{"formula": "KScMo3O8", "sg": "P63mc", "case": "temperature: 300", "xc": "Boltzmann equation in r²SCAN+U", "mean lattice thermal conductivity at 300 K by the Boltzmann equation in r2SCAN+U [W/(m K)]": 3.26, "lattice thermal conductivity in r2SCAN+U at 300 K in the worst direction [W/(m K)]": 0.63, "ratio of the lattice thermal conductivity in r2SCAN+U at 300 K in the best direction to that in the worst": 7.3, "mean width of the phonons, as a share of their frequency, in r2SCAN+U at 300 K [%]": 3.4, "share of the lattice thermal conductivity that is tunnelling between modes at 300 K by the Boltzmann equation in r2SCAN+U [%]": 9.00}